Calculated properties

Within r2SCAN+rVV10, La2Os2Cl (space group P63/mmc) is found to have a formation energy of -0.9 eV atom⁻¹.
Within r2SCAN+rVV10, BiSb (space group Imm2) is found to have a formation energy of 0.0 eV atom⁻¹.
Within SCAN, Mg4ZnAl (space group I422) is found to have a formation energy of -0.1 eV atom⁻¹.
Within r2SCAN meta-GGA, CsIO3 (space group Pmn21) is found to have a formation energy of -1.0 eV atom⁻¹. Experimentally, CsIO3 (cubic, Pm-3m) has a formation enthalpy of -547 kJ/mol, or -1.13 eV/atom.
Within r2SCAN meta-GGA, NaLiZnS2 (space group P3m1) is found to have a formation energy of -1.3 eV atom⁻¹.
Within PET-MAD-S 1.6+D3(BJ) (machine-learned potential), ZnHg2In3P3S3 (space group Cm) is found to have a formation energy of -0.5 eV atom⁻¹.
Cs2Np3O8(SeO3)2 (space group P-1) was studied in r2SCAN meta-GGA, where its formation energy equals -2.4 eV atom⁻¹.
Within SevenNet-0 (machine-learned potential), RbZrBr3 (space group P63/mmc) is found to have a formation energy of -1.5 eV atom⁻¹.
Y2Pd4CuAs3 (space group P-4m2) was studied in r2SCAN meta-GGA, where its formation energy equals -0.8 eV atom⁻¹.
RbBrF2 (space group R-3m) was studied in PET-MAD-S 1.6 (machine-learned potential), where its formation energy equals -2.0 eV atom⁻¹.
Within r2SCAN meta-GGA, Ag5Al4 (space group P-1) is found to have a formation energy of 0.0 eV atom⁻¹.
Within DFT-LDA, NiCuAs (space group P4/nmm) (remark: doubtful: it includes the strain energy of another functional's geometry) is found to have a formation energy of -0.2 eV atom⁻¹.
CaTl2Bi (space group P4/mmm) was studied in r2SCAN+rVV10, where its formation energy equals -0.4 eV atom⁻¹.
Within r2SCAN+rVV10, Si2Bi2Se (space group Cm) is found to have a formation energy of -0.1 eV atom⁻¹.
YPbH (space group P-6m2) was studied in r2SCAN meta-GGA, where its formation energy equals -0.7 eV atom⁻¹.
Sc2OsPt (space group Fm-3m) was studied in r2SCAN meta-GGA, where its formation energy equals -0.9 eV atom⁻¹.
CuGa2PSe2 (space group I-4m2) was studied in PET-OMAD-S (machine-learned potential), where its formation energy equals -0.4 eV atom⁻¹.
Fe3NiSi4 (space group R3) was studied in r2SCAN meta-GGA (remark: doubtful: it includes the strain energy of another functional's geometry), where its formation energy equals -0.3 eV atom⁻¹.
Within r2SCAN meta-GGA, Pd4Au2Al (space group P1) is found to have a formation energy of -0.4 eV atom⁻¹.
Cu3Ag (space group C2/m) was studied in r2SCAN meta-GGA, where its formation energy equals 0.1 eV atom⁻¹.
Within HSE06 hybrid DFT, Bi2CoFeO6 (space group R3) is found to have a formation energy of -1.3 eV atom⁻¹.
Within rVV10, CO2 (space group Pnma) is found to have a formation energy of -1.4 eV atom⁻¹.
Within r2SCAN+rVV10, a disordered solid solution of AgIn0.625Ga0.375Se2 (space group I-42d) is found to have a formation energy of -0.5 eV atom⁻¹.
RuS3Cl8 (space group P-1) was studied in r2SCAN+rVV10, where its formation energy equals -0.5 eV atom⁻¹.